Calculated properties

| Formula | Symmetry | Case | Theory | Remark | Result |
|---|---|---|---|---|---|
| CaP2 | P21/c | - | DFT (r2SCAN) | - | static dielectric constant 17 |
| La6Sb2PSe3 | C2/m | - | r2SCAN+rVV10 | - | absorption of a small sphere in water (400 to 700 nm) 10 μm²/μm³; absorption of a small sphere in water (700 to 1350 nm) 18 μm²/μm³ |
| HfRuSi | Ima2 | - | DFT (r2SCAN) | - | bulk modulus 215 GPa |
| BaCdMgSb2 | F222, orthorhombic | - | DFT (LDA) | doubtful: it includes the strain energy of another functional's geometry | energy of mixing from BaMg2Sb2 and BaCd2Sb2 in the I4/mmm structure -17.29 meV/atom |
| BNi2RhSc | P4/mmm, tetragonal | - | DFT (r2SCAN) | - | bulk modulus 186 GPa |
| ordered Ba0.25Sr0.75O | Pm-3m, cubic | (001) biaxial strain, ε = +1% | SevenNet-0 (machine-learned potential) | - | energy relative to the unstrained cell 1.671 meV/atom; mean in-plane stress, positive in tension 1.382 GPa |
| CK2Mn3O11V2 | P63/m, hexagonal | for T = 300 K | r2SCAN+U | - | cubic forces at classical thermal displacements percent of harmonic 16; four phonon percent of heat carrying phonons scattering 13; tunnelling percent of conductivity 21 |
| HgK2O4Ti | C2, monoclinic | - | DFT (r2SCAN) | - | volume 17 Å³ per atom |
| C2N3Ti4V | C2/m, monoclinic | - | DFT (r2SCAN) | - | formation energy -1.5 eV per atom |
| Tl5S2I | I4/mcm | - | r2SCAN+rVV10 | - | field gradient Vzz (S) 2.08 ×10²¹ V/m²; field gradient's asymmetry (S) 0.01; quadrupole coupling size (S) 3.49 MHz; highest NQR line (S) 1.75 MHz; field gradient Vzz (I) 7.72 ×10²¹ V/m²; field gradient's asymmetry (I) 0.00 |
| GeRuSn | F-43m, cubic | - | AM05 | - | volume 19 Å³ per atom |
| EuK2Se5Si | P21/c, monoclinic | - | r2SCAN+D4 | - | lattice constant a 11.646 Å; lattice constant b 9.817 Å; lattice constant c 8.859 Å; cell angle β 91.29 degrees |
| As4Ca2NpTh | P2/m, monoclinic | - | r2SCAN+rVV10 | - | energy above hull 11 meV/atom; cohesive energy 4.95 eV/atom; density 6.64 g/cm³; formation energy with spin-orbit coupling -1.459 eV/atom |
| monoclinic Ta2Se3(10-1) on a tetragonal Hf3Ge2(100) substrate | - | - | r2SCAN+rVV10 | - | work of separation 1.56 J/m²; shortest distance across 2.57 Å; contact potential 1.11 eV |
| PbCaS2 | R-3m | - | GW (G₀W₀@PBEsol) | - | calculated smallest direct gap 2.510 eV |
| Ca2Pd3AuAs4 | P-4m2 | neutral As vacancy (site 3 of 3), 40-atom cell | DFT (r2SCAN) | - | density of states within about 0.4 eV of the Fermi level 0.409 states/eV per atom |
| ScPt5 | P-62m | - | DFT (r2SCAN) | - | states at Fermi level with spin-orbit coupling 0.80 per eV per atom; cohesive energy with spin-orbit coupling 5.60 eV/atom |
| K2Be(SO4)2·2H2O | P21/c, monoclinic | - | DFT (r2SCAN) | - | elastic constant (C46) 1.8 GPa |
| OZr3 | P6322, hexagonal | Cr_Zr defect, substitution level 1/18 | hybrid DFT (HSE06) | doubtful: the cell isn't fully relaxed | substitution energy 1.5 eV |
| Si–O glass (91 at.% Si and 9 at.% O, 2.122 g/cm3) | - | - | r2SCAN+rVV10 | a learned potential made the glass | harmonic heat capacity (500 K) 0.844 J/(g K); harmonic heat capacity (600 K) 0.866 J/(g K) |
| Sr8Cu3In4N5 | Immm | - | r2SCAN+SOC | The undoped crystal's own electrons and holes change the coefficient by 10 μV/K or more up to 10²⁰ per cm³ at 300 K, up to 10²⁰ at 600 K and up to 10²¹ at 900 K, and the second set's often at heavier doping and lower temperature too. Those values, of which some even have their sign reversed, hang on the overlap, and on giving electrons and holes the same relaxation time. r2SCAN can close a real gap | undoped Seebeck coefficient (a, 300 K) -11 μV/K; undoped Seebeck coefficient (a, 600 K) -4 μV/K; undoped Seebeck coefficient (a, 900 K) 9 μV/K; undoped Seebeck coefficient (b, 300 K) 67 μV/K; undoped Seebeck coefficient (b, 600 K) 54 μV/K; undoped Seebeck coefficient (b, 900 K) 24 μV/K |
| NaMnBrCl2 | Cmcm | - | r2SCAN+U shifted to the HSE06 gap | - | refractive index at long wavelengths 1.80; electronic permittivity 3.23; refractive index at 589 nm 1.83; birefringence at long wavelengths 0.038; birefringence at 589 nm 0.045; Abbe number 36 |
| BaGa2Se6Si | P1, triclinic | - | phonons at Γ and the response to a field (r2SCAN+rVV10) | - | static permittivity, as AMSET was given it 12.8; polar phonon's effective energy 16 meV |
| γ-molybdenum monocarbide | P-6m2, hexagonal | - | DFT (r2SCAN) | - | net magnetic moment 0.0 μB per atom |
| Cl5InSn2(001) surface | I4/mcm, tetragonal | - | r2SCAN+rVV10 | may be polar | surface energy 0.4 J/m² |
| O4V2Zn | I41/a, tetragonal | - | r2SCAN+U | - | bulk over shear modulus 2.62; longitudinal sound speed 7.41 km/s; transverse sound speed 3.73 km/s; mean sound speed 4.18 km/s; Debye temperature 566 K; minimum lattice thermal conductivity 1.7 W/(m K) |
| ML tin diselenide contacted by cobalt disilicide (111) | - | - | r2SCAN+rVV10 | - | unrelaxed work of separation 1.08 J/m²; spacing 2.28 Å; work function of the contact 5.26 eV; change of vacuum level on adding the sheet -0.260 eV |
| Bi2Ca2O2S3 | C2/m, monoclinic | - | r2SCAN+SOC | - | undoped conductivity over relaxation time (best conducting, 900 K) 0.0019 ×10¹⁸ per Ω m s; undoped conductivity over relaxation time (second, 900 K) 0.00059 ×10¹⁸ per Ω m s; undoped conductivity over relaxation time (third, 900 K) 0.00024 ×10¹⁸ per Ω m s |
| CuN3Sr3V | P-3, trigonal | - | hybrid DFT (HSE06) | - | formation energy -0.8 eV per atom |
| C7H10N2O6 | P21, monoclinic | - | r2SCAN+rVV10 | - | mean Bader charge (C) 0.92 e; mean Bader charge (H) 0.37 e; mean Bader charge (O) -1.24 e; mean Bader charge (N) -1.35 e |
| Y2FeCo2 | Cmce | double counting: fixed, bands: r2scan, kelvin: 600 | r2SCAN+DMFT at 600 K with a fixed double counting | - | magnetic ions' share of the states at the poorer edge of the gap by DMFT, taken as 0 if there is no gap or a wide band sets it 0.00 %; mean lasting moment of the Fe atoms by DMFT 1.39 μB |
| FeGa2Ge4La2 | I4/mmm, tetragonal | - | DFT (r2SCAN) | - | electrons per atom (filled shells, Ga 4s) 1.2; band centre from the Fermi level (filled shells, Ga 4s) -6.23 eV; electrons per atom (filled shells, Ga 4p) 1.9; band centre from the Fermi level (filled shells, Ga 4p) -3.64 eV; electrons per atom (filled shells, Ge 4s) 1.4; band centre from the Fermi level (filled shells, Ge 4s) -8.58 eV |